Simulation summary

BiAuS2 [Cm, no. 8] by r²SCAN+rVV10 → nearest neighbours (Au–S) 2.32 Å, nearest neighbours (Bi–S) 2.63 Å
Sr2ZrPbO6 [R3, no. 146] by G0W0+BSE → refractive index at 589 nm with excitons 2.258
Pd4AgAu [Cmmm] by DFT (r2SCAN) → elastic constant (C11) 193 GPa, elastic constant (C12) 146 GPa, elastic constant (C13) 152 GPa, elastic constant (C22) 196 GPa, elastic constant (C23) 145 GPa, elastic constant (C33) 194 GPa
SnS2, isolated sheet, under an in-plane biaxial strain of -2.4% by DFT (r2SCAN) → mean distance to the nearest neighbour 2.550 Å, height between the outermost atoms 2.985 Å, shortest distance from Sn to its first shell of neighbours 2.550 Å, longest distance from Sn to its first shell of neighbours 2.550 Å
MnPd3Cu3 [P6_3/m, no. 176] by DFT (r2SCAN) → magnetisation 0.57 T, spin polarisation at Fermi level -17 %
ZrTaAs [I4/mmm, no. 139] by DFT (r2SCAN) → states at the Fermi level per eV per atom of its element (Zr 4d) 0.68, states at the Fermi level per eV per atom of its element (Ta 5d) 0.48, states at the Fermi level per eV per atom of its element (As 4s) 0.012, states at the Fermi level per eV per atom of its element (As 4p) 0.078
YbNiC2 [Amm2, no. 38] by DFT (r2SCAN) → resistivity times mean free path along worst axis 39.2 ×10⁻¹⁶ Ω m², spin polarisation of current 32 %
HfSi3C4 [R3m, no. 160] by DFT-LDA (remark: doubtful: it includes the strain energy of another functional's geometry) → formation energy -0.1 eV/atom
Cd4TeSe3 [P-43m, no. 215], vacant Te site (VTe), under the most favorable growth conditions for the defect by r²SCAN+rVV10 with HSE06 band edges → formation energy with Fermi level at valence band top (charge +2) -0.02 eV, formation energy with Fermi level at valence band top (charge +1) 1.21 eV, formation energy with Fermi level at valence band top (charge 0) 1.46 eV, formation energy with Fermi level at valence band top (charge -1) 3.30 eV, formation energy with Fermi level at valence band top (charge -2) 5.26 eV
ScHfSb [P4/nmm, no. 129] by DFT (PBEsol) → density of states within about 0.2 eV of the Fermi level 0.838 states/eV per atom, shear modulus (Hill average) 38.69 GPa, Young's modulus (Hill average) 102.4 GPa, elastic constant C11 119.3 GPa, elastic constant C12 83.64 GPa, elastic constant C13 71.79 GPa
BiSc2IrO8 (100) surface [Cmmm, no. 65], top layer O, then O by DFT (r2SCAN) → outer atoms move out from slab middle (O) -0.12 Å
AgCdAlTe3 [Cm, no. 8], H interstitial (H_i), under the most favorable growth conditions for the defect by r²SCAN+rVV10 with HSE06 band edges → formation energy with Fermi level in mid gap 1.40 eV
Ga0.61Sn0.29Hf0.1O1.695 glass by r²SCAN+rVV10 (remark: a learned potential made the glass) → harmonic heat capacity (500 K) 0.489 J/(g K), harmonic heat capacity (600 K) 0.506 J/(g K)
V3SnC2 [P6_3/mmc, no. 194] by DFT (r2SCAN) → nearest neighbours (V–C) 2.01 Å, nearest neighbours (V–Sn) 2.87 Å
Li3YSc2Te6 [C2/m] by r²SCAN shifted to the HSE06 gap + spin-orbit coupling → refractive index at 589 nm (perpendicular to the ab plane) 3.22, refractive index at 589 nm (along b) 3.76, refractive index at 589 nm (along a) 3.77
Ba3In9Bi2 [Immm, no. 71] by DFT (r2SCAN) → elastic constant (C11) 57.4 GPa, elastic constant (C12) 31.8 GPa, elastic constant (C13) 29.3 GPa, elastic constant (C22) 54.5 GPa, elastic constant (C23) 25.1 GPa, elastic constant (C33) 56.2 GPa